DFT results

Hf4Nb2O13 [Ima2] was studied in r²SCANh, where its net magnetisation equals 0.00 μB per formula unit.
Within r2SCAN meta-GGA, orthorhombic LaCo5 [Imma] is found to have a total spin moment per formula unit of 7.70 μB.
Within r2SCAN meta-GGA, monoclinic KNa2NiO2 [P2_1/c] is found to have a total spin moment of 0.00 μB/formula unit.
CdGa2SiN4 [I-42m] was studied in HSE06 hybrid DFT, where its total spin moment per formula unit equals 0.00 μB.